crystal, symmetry, functional, bulk modulus [GPa]
TiMo2NbC4, Pmm2, PBEsol, 328